Calculated properties

Si2ON2 (Cmc21); r2SCAN, with polar phonons by Feynman's polaron; Fröhlich polaron mass for electrons 0.570 mₑ; Fröhlich polaron mass for holes 4.962 mₑ
Sr2MgP2 (Cmc2_1); r2SCAN+rVV10, with polar phonons by Feynman's polaron; Fröhlich polaron mass for electrons 0.460 mₑ
NaTlO2 (R-3m); r2SCAN, with polar phonons by Feynman's polaron; Fröhlich polaron mass for electrons 0.319 mₑ
Ba2BeP2 (Ibam); r2SCAN+rVV10, with polar phonons by Feynman's polaron; Fröhlich polaron mass for electrons 0.397 mₑ
NaPb2BrF4 (P4/mmm); DFT (r2SCAN); Fröhlich polaron mass for electrons 0.734 mₑ; Fröhlich α_e 3.07; Fröhlich polaron binding energy for electrons 99.8 meV; Fröhlich α_h 5.84; average LO phonon energy 31 meV; electronic dielectric constant used for the polaron calculation 3.47
zinc aluminum selenide (I-4); r2SCAN, with polar phonons by Feynman's polaron; Fröhlich polaron mass for electrons 0.238 mₑ
Al4CO4 (Cm); r2SCAN, with polar phonons by Feynman's polaron; Fröhlich polaron mass for electrons 0.475 mₑ
CsYTe2 (R-3m); r2SCAN+rVV10; Fröhlich polaron mass for electrons 0.658 mₑ; Fröhlich α_e 1.64; Fröhlich polaron binding energy for electrons 33.2 meV; average LO phonon energy 20 meV; total (electronic + ionic) dielectric constant used for polaron modeling 11.4
NaBaP (P-62m); r2SCAN+rVV10; Fröhlich polaron mass for electrons 0.473 mₑ; Fröhlich α_e 1.09; Fröhlich polaron binding energy for electrons 34.1 meV; Fröhlich α_h 1.14; large hole polaron binding energy 35.7 meV; average LO phonon energy 31 meV
AcAsO4 (I4_1/a); r2SCAN, with polar phonons by Feynman's polaron; Fröhlich polaron mass for electrons 0.637 mₑ
orthorhombic perovskite sodium antimonate; r2SCAN, with polar phonons by Feynman's polaron; Fröhlich polaron mass for electrons 0.673 mₑ
NaYCr2O8 (I-4m2); r2SCAN, with polar phonons by Feynman's polaron; Fröhlich polaron mass for electrons 2.328 mₑ